[HSE06] C2KNiO6 (R-3): computed gap of one spin = 5.46 eV